crystal; symmetry; method; conventional cell volume (Z = 2) [Å³]; volume per atom [Å³]
MgZn5CdO7; Cm, no. 8; r2SCAN; 345.4; 12.34